Simulation summary

r²SCAN shifted to the HSE06 gap with spin–orbit coupling gives HgCd7Te8 (space group F-43m, no. 216) a direct absorption at 589 nm of 6.8 per μm and an efficiency of an ideal solar cell 0.5 μm thick by direct absorption of 28.9 %.
r2SCAN gives BaZrGe2O7 (space group C2, no. 5) an electron Frohlich coupling of 2.48, an electron polaron binding of 144 meV, an electron polaron mass of 0.83 m_e and a mean longitudinal polar phonon of 56 meV.
RPA@r²SCAN gives VCrW (space group Fmm2, no. 42) an energy of mixing from V2W and Cr2W in the I4/mmm structure of -76.98 meV/atom.
HSE06 predicts that a randomly mixed alloy of Mg0.267Cd0.733CN2 (space group R-3m, no. 166) has a gaps to the conduction edge at other points (near k = (0.46, 0, 0.84)) of 4.01 eV.
Experiment gives V3Si (Pm-3n) a formation enthalpy of -0.4014 eV/atom (cubic). MS2 gives A15 trivanadium silicide a formation energy of -0.4 eV/atom.
MS2 gives tetragonal trinickel phosphide a density of states within about 0.4 eV of the Fermi level of 0.635 states/eV per atom.
r²SCAN+rVV10 with HSE06 band edges predicts that R3m NiS(10-11) on C2/c Nb2O5(100) (remark: this method failed a lab check: a barrier's change between two metals on one substrate) has an electron barrier of 0.58 eV and a hole barrier of 3.53 eV.
r2SCAN predicts that the (010) surface plane of InGaAsSb (space group Cm, no. 8) (8.6 Å film) has a surface energy of 0.5 J/m2.